Computed values

| compound | space group | theory | result |
|---|---|---|---|
| triclinic Ga12Fe7 | P-1 | r²SCAN | unit cell volume 266.8 Å³; number of atoms in the cell 19 |
| orthorhombic Ga2Tl2Te3Se | Fmm2 | GGA-PBEsol | unit cell volume 914.0 Å³; number of atoms in the cell 32 |
| tetragonal Ga3PdSc4 | P4/mmm | GGA-PBEsol | unit cell volume (Z = 1) 143.7 Å³ |
| monoclinic CoAgF3 | C2/m | r2SCAN+U | unit cell volume (20 atoms) 267.2 Å³ |
| orthorhombic Ag4BaO3 | Pbcn | r²SCAN | unit cell volume (Z = 8) 1144 Å³ |
| YNiMn | Pmma | TM | unit cell volume 102.7 Å³; number of atoms in the cell 6 |
| trigonal In6P2As3Sb | P3m1 | r²SCAN | unit cell volume (Z = 1) 343.6 Å³ |
| tetragonal HfCa2GeO6 | I4/m | r²SCAN | unit cell volume (Z = 2) 231.6 Å³; volume per atom 11.58 Å³ |
| AgCdZnAlS4 | I-4 | r2SCAN+rVV10 | unit cell volume (Z = 2) 343.2 Å³ |
| orthorhombic BiInCu2 | Pmm2 | PET-OMat-S (machine-learned potential) | unit cell volume 82.29 Å³; number of formula units Z 1; volume per atom 20.57 Å³ |
| Ruddlesden-Popper ZrBa2O4 | I4/mmm | GGA-PBEsol | unit cell volume (14 atoms) 232.9 Å³ |
| monoclinic NbTaLa2Se8 | C2 | rev-vdW-DF2 | unit cell volume 644.1 Å³; number of formula units Z 2 |
| cubic GaPd2Mn | Fm-3m | OFR2 | unit cell volume 228.3 Å³; number of atoms in the cell 16; volume per atom 14.27 Å³ |
| tetragonal Os2YP2 | I4/mmm | SG4 | unit cell volume 155.2 Å³; number of atoms in the cell 10; volume per atom 15.52 Å³ |
| monoclinic NiPd2Si4 | C2/m | r²SCAN | unit cell volume (14 atoms) 207.1 Å³ |
| orthorhombic ZnCuMg | Imma | SevenNet-l3i5 (machine-learned potential) | unit cell volume 185.0 Å³; number of formula units Z 4 |